{"compound": "cesium tetrabromogallate", "space_group": "#62", "method": "r2SCAN+rVV10", "m*_DOS (electrons) [m_0]": 0.65, "effective density of states in the conduction band at 300 K [cm⁻³]": 1.3e+19, "energy offset of the second conduction band from the first [eV]": 0.01, "mh [m_0]": 3.9, "hole DOS effective mass [m_0]": 7.8, "valence band effective density of states Nv at 300 K [cm⁻³]": 5.5e+20}
{"compound": "Sr2CuInO3S", "space_group": "#129", "method": "r²SCAN", "linear pressure coefficient of Eg [meV/GPa]": 99.0, "calculated band gap volume deformation potential [eV]": -9.09, "calculated dE_g^dir/d ln V [eV]": -9.09, "bulk modulus (K) [GPa]": 91.8}
{"compound": "Hf33.33O66.67 glass", "system": "substitutional iridium on the hafnium site, site average", "method": "HSE06", "remark": "this method failed its lab check; a learned potential made the glass", "(3-/2-) triple acceptor level above the valence band [eV]": 3.70, "(3-/2-) triple acceptor level below the conduction band [eV]": 1.91, "(3-/-) transition level above the valence band [eV]": 3.74, "(3-/-) transition level below the conduction band [eV]": 1.88}
{"compound": "ErFe6Ge6", "space_group": "P6/mmm", "method": "r²SCAN", "Fermi-level density of states [per eV per atom]": 0.40}
{"compound": "SrMnAsF", "space_group": "P4/nmm", "system": "(102) surface, ending in MnF over As, from the bulk band edges", "method": "r²SCAN", "conduction band minimum below the vacuum level [eV]": 2.48}
{"compound": "Ba2Al2Ge3", "space_group": "#12", "method": "r²SCAN", "remark": "metallic, and in good metals electrons carry most of the heat", "Pugh's ratio B/G": 1.64, "longitudinal sound velocity vL [km/s]": 4.19, "transverse sound velocity [km/s]": 2.43, "mean acoustic wave velocity [km/s]": 2.70, "ΘD [K]": 266, "minimum lattice contribution to the thermal conductivity [W/(m K)]": 0.55}
{"compound": "Fe3Ni3Pt2", "space_group": "#47", "method": "r2SCAN with spin–orbit coupling", "magnetic anisotropy energy density [MJ/m³]": 2.70, "anisotropy energy E_ani [meV per magnetic atom]": 0.28, "magnetic anisotropy field HK [T]": 4.7, "magnetic hardness parameter κ": 1.27, "BH_max limit [kJ/m³]": 418, "spin magnetization [T]": 1.45}
{"compound": "Co2Sn3", "space_group": "C2/c", "method": "r²SCAN", "G [GPa]": 45.1, "E-modulus [GPa]": 116, "negative ratio of transverse to axial strain": 0.29, "ρ [g cm⁻³]": 8.29, "bulk modulus (K) [GPa]": 88.1, "universal anisotropic index": 1.5}
{"compound": "CdGa2I2Br2", "space_group": "#12", "method": "r2SCAN+rVV10", "me* [m_0]": 0.74}
{"compound": "molybdenum disulfide (0001) [R3m] covered by zirconium diselenide (0001) [P-3m1]", "method": "r2SCAN+rVV10", "work of interfacial separation [J m-2]": 0.30, "shortest nearest-neighbor distance across the interface [Å]": 3.42, "dipole-induced potential shift at the interface [eV]": 0.07}
{"compound": "C8H12N2O3", "space_group": "#2", "method": "r2SCAN+rVV10", "bulk modulus B [GPa]": 14}
{"compound": "SnS", "space_group": "P21/m", "system": "-1% biaxial strain in the (001) plane", "method": "rSCAN", "remark": "doubtful: the gap is so narrow that the bands may be inverted", "me* [m_0]": 0.21, "measured": "unstrained SnS (orthorhombic, Pnma): electron mass = 0.45 m_e (density-of-states)"}
{"compound": "ordered KSbTe0.5Se1.5", "space_group": "#1", "system": "in the unit cell of Rb2Sb2TeSe3", "method": "LDA", "me* [m_0]": 0.48}
{"compound": "Bi2CuZrS5", "space_group": "#36", "method": "r2SCAN+rVV10", "formation energy from the elements [eV per atom]": -0.79}
{"compound": "La3SnO3", "space_group": "C2/m", "method": "r²SCAN", "DOS at the Fermi level (SOC included) [per eV per atom]": 0.14}
{"compound": "Ni2Ga2Sn", "space_group": "P-3m1", "method": "HSE06", "softest optical mode frequency at q = 0 (negative if unstable) [cm-1]": 95.66}
{"compound": "Rb2UOs3O12", "space_group": "C2", "method": "r²SCAN", "average QTAIM charge of Rb [e]": 0.92, "average QTAIM charge of U [e]": 2.98, "average QTAIM charge of Os [e]": 2.50, "average QTAIM charge of O [e]": -1.03}
{"compound": "Al3PSb2", "space_group": "I-4m2", "system": "at 6 GPa", "method": "GGA-PBEsol", "softest optical mode frequency at q = 0 (negative if unstable) [cm-1]": 43.33}
{"compound": "cobalt monophosphide", "space_group": "#62", "method": "r2SCAN0", "site-resolved spin magnetic moment of Co [Bohr magnetons]": 1.11}
{"compound": "ScAg8Zn2", "space_group": "C2/m", "system": "(110) surface, 11.9 Å film", "method": "LDA", "calculated E_gap [eV]": 0.00}
{"compound": "Sr3Zn8", "space_group": "#71", "method": "r²SCAN", "optical absorption per unit volume of a small spherical particle in water between 400 and 700 nm [μm²/μm³]": 32, "optical absorption per unit volume of a small spherical particle in water between 700 and 1350 nm [μm²/μm³]": 4.0}
{"compound": "Cu4SnP10", "space_group": "#160", "method": "r²SCAN", "Kurtz–Perry effective second-harmonic generation coefficient dKP [pm/V]": 96.9, "max. d_SHG (all polarizations parallel) [pm/V]": 137, "Miller δ [pm/V]": 0.041}
{"compound": "PbGe7", "space_group": "#115", "method": "MACE-MPA-0 (machine-learned potential)", "softest optical mode frequency at q = 0 (negative if unstable) [cm-1]": 44.52}
{"compound": "ordered Zr0.5Ti0.5Au2", "space_group": "#123", "method": "r²SCAN", "formation energy from the elements [eV per atom]": -0.55}